Calculated properties

monoclinic As4Se5 (P2_1/m) by rVV10 -> lowest optical phonon frequency at Γ (imaginary shown as negative) 17.78 cm⁻¹
rhombohedral zirconium ditelluride (ZrTe2) (R-3m), biaxially strained by -1% in the (0001) plane by DFT (LDA) -> lowest optical phonon frequency at Γ (imaginary shown as negative) 100.3 cm⁻¹
β-cristobalite silica (I-42d), biaxially strained by +3% in the (110) plane by DFT-r2SCAN -> lowest optical phonon frequency at Γ (imaginary shown as negative) 114.5 cm⁻¹
LuAlB2O6 (R-3) by MACE-MPA-0 (machine-learned potential) -> lowest optical phonon frequency at Γ (imaginary shown as negative) 136.8 cm⁻¹